Computed values

With r²SCAN, we obtain for a dilute In solute in HfTi5N5 (C2/m) an In solution enthalpy of 3.92 eV, an E$_{sol}$(In) at the solubility limit of 4.22 eV and a volume change per In solute atom of 5.4 Å³.